DFT results

| Formula | Space group | System | Method | Remark | Result |
|---|---|---|---|---|---|
| Gd₂CN₂O₂ | No. 164 | in the Nd₂CN₂O₂ lattice | PBEsol | - | magnetic moment 2.00 μ_B/atom |
| MoAlSi | No. 153 | - | r2SCAN | - | CIE 1976 lightness 71; redness (a*) 1; colour coordinate b* -1; C* (CIELAB color) 1 |
| Hf2MoO6 | P-1 | - | r²SCAN+U | - | bulk modulus B 239 GPa |
| Mn₂TiS₄(0 1 0) surface | No. 12 | thickness t = 8.2 Å | HSE06 | - | electronic DOS in a window of about ±0.2 eV centered on the Fermi energy 0.148 states/eV per atom; degree of spin polarisation around EF 98.70 % |
| CsAgCdO₂ | No. 12 | - | HISS+SOC | - | calculated Eg (direct) 1.823 eV |
| NaYb(BH₄)₄ | No. 15 | - | r2SCAN | - | elastic stiffness C44 4.5 GPa; elastic stiffness C55 4.9 GPa; elastic stiffness C66 1.6 GPa; elastic stiffness C15 -0.1 GPa; elastic stiffness C25 0.7 GPa; elastic stiffness C35 -1.0 GPa |
| Sc₅Rh₄Si₁₀ | No. 127 | - | r2SCAN | metallic, and in good metals electrons carry most of the heat | electronic thermal conductivity at 300 K from the Wiedemann–Franz law (PBEsol) 7.7 W/(m K); Pugh's ratio B/G 2.19; P-wave velocity VP 6.73 km s⁻¹; S-wave velocity VS 3.58 km s⁻¹; average sound velocity 4.00 km s⁻¹; θD 471 K; minimum lattice thermal conductivity κ_min 1.2 W/(m K) |
| C-type scandium(III) oxide | - | complex formed by a F-for-O substitution and a Zr-for-Sc substitution | HSE06 | shallow levels aren't counted | most positive stable charge state 2 e; lowest stable charge state -2 e |